First-principles data

Compound; Space group; Method; Result
LiAg2SbCl6; No. 146; WC; unit-cell volume (hexagonal axes, Z = 3) 685.7 Å³
La2O; No. 227; r2SCAN; "unit-cell volume 1238 Å³; number of formula units Z 16"
KFeIrP2; No. 119; r2SCAN; "unit-cell volume 197.2 Å³; number of atoms in the cell 10"
La2BiO2; I4/mmm; PBEsol; "unit-cell volume 228.3 Å³; number of atoms in the cell 10"
LaPt; Cmcm; PBE0; "unit-cell volume 203.3 Å³; number of formula units Z 4; volume per atom 25.41 Å³"
Y4SnTe4; No. 12; r2SCAN; unit-cell volume (18 atoms) 597.1 Å³
La8CoPd3; No. 166; PBEsol; "unit-cell volume (hexagonal axes) 1054 Å³; number of atoms in the cell 36"
Ho2Tl; P63/mmc; PBE; "unit-cell volume 168.2 Å³; number of atoms in the cell 6"
pyrite-type NiSe2; Pa-3; optB86b-vdW; "unit-cell volume 205.8 Å³; number of formula units Z 4; volume per atom 17.15 Å³"
TiNb4Cu; No. 129; r2SCAN; unit-cell volume (Z = 2) 201.7 Å³
Mg2Pd8Sn; No. 12; r2SCAN; "unit-cell volume 342.8 Å³; number of atoms in the cell 22"
Na2GeMoN4; I-4; r2SCAN+D3(BJ)-ATM; unit-cell volume (Z = 2) 223.6 Å³